Simulation summary

RbInTe2 in I4/mcm, electrons by HSE06 + spin-orbit coupling => maximum power factor divided by relaxation time at room temperature 11 ×10¹⁰ W/(m K² s), maximum power factor divided by relaxation time at 600 K 27 ×10¹⁰ W/(m K² s), maximum power factor divided by relaxation time at 900 K 43 ×10¹⁰ W/(m K² s)
RbUV2O8 in P-3m1 by r2SCAN+U shifted to the HSE06 gap => threshold energy for direct absorption of 1 per micrometer 4.47 eV, calculated optical absorption onset relative to E_g 1.11 eV, threshold energy for direct absorption of 10 per micrometer 4.65 eV, 589 nm absorption coefficient due to k-conserving transitions 0.00 per μm, ideal solar cell efficiency η (thickness L = 0.5 μm, direct absorption) 0.0 %
ScInSi2O7 in C2/m, no. 12, randomly substituted solid solution by HSE06 hybrid DFT => calculated band gap E_g 5.49 eV
CuAg4Zn5 in P4/mmm by r2SCAN meta-GGA => average QTAIM atomic volume of Cu 13.0 Å3, average QTAIM atomic volume of Ag 17.7 Å3, average QTAIM atomic volume of Zn 13.0 Å3
SnGeTeS glass (atomic ratio Sn:Ge:Te:S = 15:17:53:15) by r2SCAN with HSE06's shift (remark: a learned potential made the glass) => refractive index n at λ = 1550 nm 4.232
Rh6 Sc5 Ta1 in Cmmm, no. 65 by r2SCAN meta-GGA => calculated band gap E_g 0.00 eV
Ga4 Hg1 P4 Se1 in R3m, no. 160 by r2SCAN meta-GGA => r2SCAN electronic dielectric constant 9.79
Ir1 Si2 Sr1 in Cmcm, no. 63 by r2SCAN meta-GGA => 5d orbital population per Ir atom (occupied states) 8.3, barycentre of the filled part of the Ir 5d band referenced to the Fermi energy -3.16 eV, 3p orbital population per Si atom (occupied states) 3.0, barycentre of the filled part of the Si 3p band referenced to the Fermi energy -3.40 eV
Sr3Ga2Al3 in P63/mmc by r2SCAN meta-GGA => shear modulus 31.8 GPa, Young's modulus E 77.4 GPa, Poisson's ratio 0.22, crystal density 3.95 g/cm3, K 45.4 GPa, universal anisotropy index A^U 0.04
As1 Ba1 Cr1 O6 in P312, no. 149 by r2SCAN+U => EFG V_zz (O) 6.94 ×10²¹ V/m², oxygen electric field gradient (EFG) asymmetry parameter 0.64, absolute value of the nuclear quadrupole coupling constant of oxygen 4.30 MHz, highest nuclear quadrupole resonance frequency of oxygen 1.21 MHz
Co7 Fe1 in P4/mmm, no. 123 by r2SCAN meta-GGA => plasma energy ħω_p 6.98 eV, v_F,rms 6.18 ×10⁵ m/s, figure of merit ρ_0λ 7.86 ×10⁻¹⁶ Ω m², lowest plasma frequency ω_p 6.82 eV, maximum plasma frequency 7.29 eV, product of bulk resistivity and mean free path (ρ_0λ) along the optimal axis 6.15 ×10⁻¹⁶ Ω m²
Ba2 Cd2 Cu2 S5 in C2/m, no. 12, interstitial H (H(i)) by HSE06 hybrid DFT => (+/−) CTL above the VBM 1.20 eV, (+/−) CTL below the CBM 1.00 eV
PrAuPb in P63/mmc, (10-12) surface by r2SCAN meta-GGA => surface energy σ 0.64 J m⁻²
Cs3Rb3MgCl8 in R-3m by r2SCAN+rVV10 => m_e* (DOS) 0.55 m_e, effective density of states at the conduction band edge at room temperature 1e+19 cm⁻³, energy separation to the next conduction band 1.25 eV, effective mass (holes) 3.9 m_e, density of states effective mass of holes 11 m_e, valence band effective density of states N_v at room temperature 9.1e+20 cm⁻³
BiI3 in P-31m by r2SCAN+rVV10 => C11 26.3 GPa, C12 8.3 GPa, C13 4.9 GPa, C33 17.9 GPa, C44 4.4 GPa, C15 1.9 GPa
α-magnesium hydride by B3LYP => calculated E_g^dir 6.41 eV